DFT results

Crystal	Space group	Functional	Result
Sc3AlN	Cmmm	optB86b-vdW	unit cell volume 342.6 Å³; number of formula units Z 4
tetragonal Al5FeNi4	P4/mmm	MACE-MPA-0 (machine-learned potential)	unit cell volume (10 atoms) 119.3 Å³; volume per atom 11.93 Å³
tetragonal Ir2ErLa	P4/mmm	DFT-PBEsol	unit cell volume 81.36 Å³; number of atoms in the cell 4
Al2B3P4Sb	R3m	vdW-DF-cx	unit cell volume (hexagonal axes) 493.5 Å³; number of formula units Z 3; volume per atom 16.45 Å³
orthorhombic MnGeO	Imm2	DFT-r2SCAN	unit cell volume 170.9 Å³; number of formula units Z 4; volume per atom 14.24 Å³
Tl2PdCl3Br	Amm2	PET-OMat-S (machine-learned potential)	unit cell volume 471.1 Å³; number of formula units Z 2
Rb2GeCl4	C2/m	DFT-r2SCAN	unit cell volume (14 atoms) 411.0 Å³
C3H2Cl3N3	P21/c	r2SCAN+rVV10	unit cell volume (Z = 4) 640.6 Å³
triclinic LaB2O4Cl	P-1	DFT-r2SCAN	unit cell volume 217.1 Å³; number of atoms in the cell 16
orthorhombic Pt3Ti3GeSi2	Imm2	DFT-PBEsol	unit cell volume 302.7 Å³; number of formula units Z 2
monoclinic Ga3BNAs3	Cm	DFT-r2SCAN	unit cell volume 281.4 Å³; number of formula units Z 2
rhombohedral Pt3Zr	R-3m	DFT-r2SCAN	unit cell volume (hexagonal axes, 48 atoms) 781.4 Å³
SiGeO4	I41md	TPSS	unit cell volume (24 atoms) 211.8 Å³
monoclinic Hf4Se7Te	Cm	DFT-PBEsol	unit cell volume 606.7 Å³; number of atoms in the cell 24
SrSbO3	C2/m	DFT (LDA)	unit cell volume 283.1 Å³; number of formula units Z 4; volume per atom 14.15 Å³
orthorhombic SnW3V2	Cmmm	SG4	unit cell volume 185.1 Å³; number of formula units Z 2
LaBiO2Te	Pnma	DFT-r2SCAN	unit cell volume (20 atoms) 426.4 Å³
orthorhombic GeH4 (germanium tetrahydride)	Imm2	r2SCAN+D4	unit cell volume (Z = 2) 115.4 Å³; volume per atom 11.54 Å³
BiSb3Se6	Cm	MACE-MPA-0+D3(BJ) (machine-learned potential)	unit cell volume (20 atoms) 534.8 Å³
monoclinic Si6Ge3CSn2	Cm	DFT-r2SCAN	unit cell volume (Z = 2) 504.6 Å³
rock-salt LuS	Fm-3m	DFT-PBE	unit cell volume 155.6 Å³; number of formula units Z 4
monoclinic KCsGeSe2S	C2/m	r2SCAN+rVV10	unit cell volume (24 atoms) 777.1 Å³
tetragonal ZnFeCo2	P4/mmm	DFT-PBEsol	unit cell volume (4 atoms) 44.38 Å³; volume per atom 11.09 Å³
orthorhombic Pt5Ta	Cmmm	DFT-PBEsol	unit cell volume 183.6 Å³; number of formula units Z 2